{"formula": "tetragonal MgTi2O4", "sg": "#92", "xc": "r2SCAN meta-GGA", "magnetic moment [μ_B/atom]": 0.00}
{"formula": "V6Ni16Si7 G-phase", "xc": "r2SCAN meta-GGA", "magnetic moment [μ_B/atom]": 0.12}
{"formula": "B2 RuSi", "xc": "GGA-PBEsol", "magnetic moment [μ_B/atom]": 0.00}
{"formula": "tetragonal VCuZn2", "sg": "#123", "xc": "r2SCAN meta-GGA", "magnetic moment [μ_B/atom]": 0.00}
{"formula": "cubic Laves phase NpIr2", "xc": "HSE12s", "magnetic moment [μ_B/atom]": 1.30}
{"formula": "Ruddlesden–Popper Sr3Ti2O7", "sg": "I4/mmm", "xc": "r2SCAN+rVV10", "magnetic moment [μ_B/atom]": 0.00}
{"formula": "monoclinic LaCe3Th2P6", "sg": "#12", "xc": "r2SCAN+rVV10", "magnetic moment [μ_B/atom]": 0.00}
{"formula": "trigonal CrGaF6", "sg": "#147", "xc": "PBEsol+U", "magnetic moment [μ_B/atom]": 0.37}
{"formula": "rhombohedral CoF3", "sg": "#167", "xc": "r2SCAN meta-GGA", "magnetic moment [μ_B/atom]": 1.00}
{"formula": "Cs4Pb3PuBr12", "sg": "C2/m", "xc": "r2SCAN+U", "magnetic moment [μ_B/atom]": 0.30}
{"formula": "orthorhombic Pt3Ni4", "sg": "#71", "case": "(010) slab, 5.4 Å thick layer", "xc": "WC", "magnetic moment [μ_B/atom]": 0.60}
{"formula": "monoclinic Sc2PtGe", "sg": "#11", "xc": "r2SCAN meta-GGA", "magnetic moment [μ_B/atom]": 0.00}
{"formula": "Cs2SrU2S7", "sg": "I4/mmm", "xc": "r2SCAN+rVV10", "magnetic moment [μ_B/atom]": 0.00}
{"formula": "monoclinic Ti5Ta2Al2", "sg": "#12", "xc": "r2SCAN meta-GGA", "magnetic moment [μ_B/atom]": 0.00}
{"formula": "hexagonal Zn2GaO2N", "sg": "#186", "xc": "r2SCAN meta-GGA", "magnetic moment [μ_B/atom]": 0.00}
{"formula": "FeRh5Ga6", "sg": "Immm", "xc": "r2SCAN meta-GGA", "magnetic moment [μ_B/atom]": 0.00}